DFT results

Within DFT-PBE, orthorhombic potassium uranium selenide KU2Se6 in Immm, #71 is found to have a largest local moment of 1.91 μB, a J_s of 0.19 T, a magnitude of the spin polarization at the Fermi level of 92 % and a ferromagnetic stabilization energy relative to the lowest competing magnetic order of 0.0 meV per magnetic atom.
Within HSE06+D3, orthorhombic Au1 C1 K1 O3 in Pmma, #51 is found to have a V/N of 14.8 A^3/atom.
Within r²SCAN+rVV10, orthorhombic potassium sodium chloride K11Na10Cl21 in Imm2, #44 is found to have a min. optical phonon freq. of 41 cm⁻¹, a maximum zone-center phonon frequency with LO-TO splitting of 247 cm⁻¹ and a Na vibrational wavenumber (in phase with its own images) of 126 cm⁻¹.
Within PBE+D3(BJ), rhombohedral Cl1 O3 Rb1 in R3m, #160 is found to have a calculated direct band gap of 5.132 eV.
triclinic At1 Br1 I1 in P-1, #2 was studied in DFT-HSE06, where its calculated smallest valence-to-conduction band separation at the same k-point equals 1.98 eV.
tetragonal thorium nickel silicide ThNiSi in I41md, #109 was studied in BEEF-vdW, where its mass density equals 8.99 g/cm3 and its total density of states (TDOS) at E_F equals 0.94 per eV per atom.
orthorhombic intermetallic YMgFe2Co2 in Imm2, #44 was studied in DFT-r2SCAN, where its mass density equals 6.35 g/cm3, its decomposition energy (negative if stable) equals 143 meV per atom, its E_coh per atom equals 4.14 eV/atom and its total density of states (TDOS) at E_F equals 0.64 per eV per atom.
Within DFT-PBEsol, beta-Cu2As2O7 is found to have a total magnetic moment per atom of 0.00 μB per atom.
tetragonal lead europium tin telluride PbEu2SnTe4 in P4/mmm, #123 was studied in r²SCAN+rVV10, where its mass density equals 6.95 g/cm3, its decomposition energy (negative if stable) equals 12 meV per atom and its E_coh per atom equals 3.84 eV/atom.
Within DFT-r2SCAN, cubic cesium zinc fluoride CsZnF3 in Pm-3m, #221 is found to have a mass density of 5.65 g/cm3, a decomposition energy (negative if stable) of 34 meV per atom and an E_coh per atom of 3.71 eV/atom.
cubic intermetallic MnFeCoRh in F-43m, #216 was studied in DFT-r2SCAN, where its mass density equals 8.88 g/cm3, its decomposition energy (negative if stable) equals 63 meV per atom, its E_coh per atom equals 4.77 eV/atom and its total density of states (TDOS) at E_F equals 0.25 per eV per atom.
Within DFT-PBE, cubic intermetallic Rh2FeGa in Fm-3m, #225 is found to have a mass density of 10.02 g/cm3, a decomposition energy (negative if stable) of -52 meV per atom, an E_coh per atom of 5.16 eV/atom and a total density of states (TDOS) at E_F of 1.19 per eV per atom.
(NO2)ClF6 in Cmmm was studied in the Bethe-Salpeter equation for an X-ray absorption spectrum (on r²SCAN's bands), where its σ_abs at the first O K-edge XAS peak (BSE) equals 7.773 Mb.
orthorhombic Eu1 Na1 O5 S1 in Cmme, #67 was studied in DFT-r2SCAN, where its V/N equals 13.4 A^3/atom.
K2SiO3 in Cmcm was studied in DFT-r2SCAN, where its low-frequency dielectric constant equals 5.8.
Within vdW-DF-cx, wurtzite BP (at 6 GPa) is found to have a lowest optical phonon frequency at Γ (imaginary shown as negative) of 198.1 cm⁻¹.
Within DFT-PBE, rhombohedral tantalum vanadium boride Ta2VB6 in R-3m, #166 is found to have a bulk modulus B_0 of 295 GPa.
Experimentally, unstrained Ta2C (P-3m1) has a resistivity of 49 μΩ cm (293 K). Within DFT-r2SCAN, α-Ta2C (-1.2% biaxial strain in the (0001) plane) is found to have a bulk resistivity at room temperature of 13.9 micro-ohm cm.
tetragonal zinc mercury sulfide ZnHgS2 in P-4m2, #115 was studied in DFT-PBEsol, where its polycrystalline transverse sound velocity equals 1.920 km/s and its Debye temperature (elastic) equals 229.1 K.
cubic calcium telluride CaTe3 in Im-3m, #229 was studied in r²SCAN+rVV10, where its smallest principal plasma frequency ħω_p equals 7.46 eV, its planar-surface α_s equals 14 %, its quasi-static Q_LSPR (−ε_1/ε_2) at 633 nm equals 10.52, its optical reflectivity at a wavelength of 633 nm equals 95 %, its visible light transmission (VLT) at 10 nm film thickness equals 79 % and its reflectance difference between polarizations at 633 nm equals 0 points.
Zn2P2S6 in C2/m was studied in DFT-HSE06, where its calculated smallest valence-to-conduction band separation at the same k-point equals 3.61 eV.
rhombohedral Cd1 Ge2 Mg1 O6 in R3, #146 was studied in DFT-PBEsol, where its longitudinal sound velocity v_l (polycrystalline) equals 6.700 km/s, its polycrystalline transverse sound velocity equals 3.548 km/s and its Debye temperature (elastic) equals 538.2 K.
Within DFT-PBE, hexagonal B1 Cs3 O3 in P63/m, #176 is found to have a mass density of 3.84 g/cm3, a decomposition energy (negative if stable) of 5 meV per atom and an E_coh per atom of 4.38 eV/atom.
Measurements on KTcO4 (I41/a) find a formation enthalpy of -1035.1 kJ/mol (298 K). scheelite-type KTcO4 in I41/a, #88 was studied in LAK (remark: doubtful: it includes the strain energy of another functional's geometry), where its ΔH_f equals -1.98 eV/atom.
AgCu2Al in P-3m1 was studied in DFT-PBEsol, where its lowest optical phonon frequency at Γ (imaginary shown as negative) equals 73.98 cm⁻¹, its phonon-limited in-plane resistivity ρ_ab at 300 K equals 5.644 micro-ohm cm, its c-axis electron-phonon resistivity at 300 K equals 6.290 micro-ohm cm, its electron-phonon coupling constant λ equals 0.260 and its mean free path of electrons at 300 K equals 17.77 nm.
Within DFT-r2SCAN, beta-PdCu (+1% uniaxial strain along [110]) is found to have an average band velocity magnitude at E_F of 4.213 10⁵ m/s, an isotropically averaged Drude plasma energy of 5.934 eV, a product of resistivity and electron mean free path, averaged over directions of 10.22 10⁻¹⁶ Ω m², a ΔE vs. the undeformed cell of 0.546 meV per atom and a stress along the uniaxial loading direction (positive for tension) of 1.340 GPa.
Within DFT-PBE, tetragonal barium lead hafnium oxide Ba2PbHfO6 in P4/mmm, #123 is found to have a V/N of 15.6 A^3/atom.
Li2Ba in Fd-3m was studied in DFT-r2SCAN, where its V/N equals 35.6 A^3/atom.
Within CHGNet 0.3.0+D3(BJ) (machine-learned potential), a sheet of CdCl2-type CdBr2 in R-3m (3 layers) is found to have an energy of cleavage of 0.21 J m-2.
monoclinic B5 F3 Ge1 O7 in Cc, #9 was studied in DFT-PBEsol, where its ΔH_f equals -2.42 eV/atom.
Cu4Zn3Ge in Im-3m was studied in DFT-r2SCAN, where its ΔH_f equals -0.01 eV/atom.
perovskite CaNiH3 was studied in phonons alone in r²SCAN, at 300 K, where its mean free path of conduction electrons at 300 K with the r2SCAN meta-GGA equals 57.9 nm.